Ca2ZnSn2 in C2/m
functional: HSE06 hybrid DFT
heat of formation: -0.57 eV/atom